Calculated properties

With DFT-r2SCAN, we obtain for Mn2FeCo3Sb3 [#44] a theoretical density of 8.05 g/cm3, an energy above the convex hull of competing phases of 93 meV/atom, an E_coh per atom of 3.76 eV atom⁻¹ and a D(E_F) of 0.41 per eV per atom.
Calculations on ScMn2B2 [#139] with DFT-r2SCAN yield a theoretical density of 5.33 g/cm3, an energy above the convex hull of competing phases of 53 meV/atom, an E_coh per atom of 5.06 eV atom⁻¹ and a D(E_F) of 0.39 per eV per atom.
Calculations on CdSn5Te6 [#160] with r²SCAN+rVV10 yield a theoretical density of 6.21 g/cm3, an energy above the convex hull of competing phases of 18 meV/atom and an E_coh per atom of 3.11 eV atom⁻¹.
With r²SCAN+U, we obtain for Y4Fe3O12 [C2] a theoretical density of 5.20 g/cm3 and an energy above the convex hull of competing phases of 91 meV/atom.
Calculations on KMn3AsSe2 [#71] with r²SCAN+rVV10 yield a theoretical density of 4.11 g/cm3, an energy above the convex hull of competing phases of 29 meV/atom and an E_coh per atom of 3.70 eV atom⁻¹.
Calculations on Tl5BiO4 [#1] (spin polarization neglected) with DFT-r2SCAN yield a theoretical density of 8.88 g/cm3 and an E_coh per atom of 3.18 eV atom⁻¹.
With DFT-PBE, we obtain for La2Pt2Sn [#127] a theoretical density of 10.44 g/cm3, an energy above the convex hull of competing phases of 10 meV/atom, an E_coh per atom of 5.64 eV atom⁻¹ and a D(E_F) of 0.50 per eV per atom.
Calculations on PdSn [P-6m2] with DFT-r2SCAN yield a theoretical density of 9.11 g/cm3, an E_coh per atom of 4.04 eV atom⁻¹ and a D(E_F) of 0.311 per eV per atom.
With DFT-r2SCAN, we obtain for Y2Ti3MoO12 [#4] a theoretical density of 4.92 g/cm3, an energy above the convex hull of competing phases of 1 meV/atom and an E_coh per atom of 6.73 eV atom⁻¹.
With DFT-r2SCAN, we obtain for ordered Th3In0.5Al0.5 [#225] a theoretical density of 10.74 g/cm3, an energy above the convex hull of competing phases of 34 meV/atom, an E_coh per atom of 5.38 eV atom⁻¹ and a D(E_F) of 0.98 per eV per atom.
With DFT-r2SCAN, we obtain for CdS2O7 [#5] a theoretical density of 3.42 g/cm3, an energy above the convex hull of competing phases of 16 meV/atom and an E_coh per atom of 4.09 eV atom⁻¹.
With DFT-r2SCAN, we obtain for Cu3Au-type Nb3Si a theoretical density of 7.61 g/cm3, an energy above the convex hull of competing phases of 210 meV/atom, an E_coh per atom of 6.27 eV atom⁻¹ and a D(E_F) of 1.02 per eV per atom. Measurements on Nb3Si (hexagonal) find a density of 7.8 g/cm³.